Simulation summary

* tetragonal BaSr2GaO4F (No. 140): r2SCAN percentage change in lattice constant a for a volume change of 1% 0.37, relative change in cell parameter c (%) for a relative volume change of 1% 0.25
* chalcopyrite GaAs0.5P0.5: r2SCAN percentage change in lattice constant a for a volume change of 1% 0.34, relative change in cell parameter c (%) for a relative volume change of 1% 0.33
* hexagonal Ti5P3 (No. 193): r2SCAN percentage change in lattice constant a for a volume change of 1% 0.32, relative change in cell parameter c (%) for a relative volume change of 1% 0.36
* TiAl3-type Pd3In (I4/mmm): r2SCAN percentage change in lattice constant a for a volume change of 1% 0.36, relative change in cell parameter c (%) for a relative volume change of 1% 0.27
* Sc3N2 (P-3m1): r2SCAN percentage change in lattice constant a for a volume change of 1% 0.29, relative change in cell parameter c (%) for a relative volume change of 1% 0.43
* orthorhombic TaNiB2 (No. 62): r2SCAN percentage change in lattice constant a for a volume change of 1% 0.36, percent change in lattice parameter b per 1% change in volume 0.31, relative change in cell parameter c (%) for a relative volume change of 1% 0.33
* wurtzite zinc oxide: r2SCAN percentage change in lattice constant a for a volume change of 1% 0.33, relative change in cell parameter c (%) for a relative volume change of 1% 0.34